First-principles data

AlZnSbTe [R3m] was studied in HSE06, on the structure from r2SCANh, of the electrons alone, at long wavelengths, where its refractive index from the HSE06 hybrid functional equals 2.943 and its Δn (HSE06) equals 0.019.